First-principles data

When orthorhombic EuMgSi [Pnma, #62] is calculated with r2SCAN, the n(Eu 5d) per atom summed over filled states is 1.8, the band center ε_5d − EF of occupied Eu states is -2.67 eV, the n(Eu 4f) per atom summed over filled states is 6.8, the band center ε_4f − EF of occupied Eu states is -0.30 eV, the n(Si 3p) per atom summed over filled states is 3.6 and the band center ε_3p − EF of occupied Si states is -1.98 eV.

When orthorhombic Cu2SiSe3 [Cmc2_1, #36] is calculated with r2SCAN, the n(Cu 3d) per atom summed over filled states is 9.8, the barycentre of the filled part of the Cu 3d band referenced to the valence band edge Ev is -1.99 eV, the n(Si 3p) per atom summed over filled states is 2.3, the n(Se 4p) per atom summed over filled states is 4.6 and the barycentre of the filled part of the Se 4p band referenced to the valence band edge Ev is -4.17 eV.